First-principles data

Within r2SCAN meta-GGA, monoclinic Ag1 Ba2 Cu3 O4 (C2/m, #12) is found to have a unit cell volume (20 atoms) of 340.3 Å³ and a volume per atom of 17.02 Å³. tetragonal C1 Si3 Sn6 (I-4m2, #119) was studied in DFT (PBEsol), where its unit cell volume (20 atoms) equals 515.2 Å³. Within r2SCAN meta-GGA, rhombohedral Ag1 Pd1 Sc4 Zn2 (R-3m, #166) is found to have a unit cell volume (hexagonal axes, Z = 3) of 449.5 Å³ and a volume per atom of 18.73 Å³. Within r2SCAN+rVV10, monoclinic Cl3 Ge1 H3 S1 (Cm, #8) is found to have a unit cell volume (Z = 2) of 314.1 Å³. orthorhombic Cs4 S3 Si3 (Fmm2, #42) was studied in PET-OMAD-S (machine-learned potential), where its unit cell volume (Z = 4) equals 1350 Å³. Within MACE-MPA-0 (machine-learned potential), rhombohedral Cd1 Pb3 S2 Se2 (R-3m, #166) is found to have a unit cell volume (hexagonal axes, 24 atoms) of 642.6 Å³. tetragonal O6 Pb1 Sn1 Ti2 (P4mm, #99) was studied in WC, where its unit cell volume equals 129.4 Å³ and its number of atoms in the cell equals 10. hexagonal Sb1 Sc1 (P63/mmc, #194) was studied in DFT (PBEsol), where its unit cell volume equals 100.2 Å³, its number of formula units Z equals 2 and its volume per atom equals 25.06 Å³.